{"compound": "dolomite-type CaSn(BO₃)₂", "system": "evaluated at temperature T = 300 K", "method": "r²SCAN", "wavenumber below which vibrational modes carry 50% of the heat current [1/cm]": 81, "wavenumber below which vibrational modes carry 90% of the heat current [1/cm]": 191}